At the LAK level, CaSc2FeO6 (space group R-3) (remark: doubtful: it includes the strain energy of another functional's geometry) shows a formation enthalpy of -2.90 eV per atom.
At the TPSS level, PtSiCSn (space group No. 25) (remark: doubtful: it includes the strain energy of another functional's geometry) shows a formation enthalpy of 0.17 eV per atom.
According to DFT-PBEsol, Mo₄AlSnC₂ (space group No. 187) has a formation enthalpy of -0.13 eV per atom.
According to DFT-PBEsol, BiGaO₃ (space group No. 62) has a formation enthalpy of -1.56 eV per atom.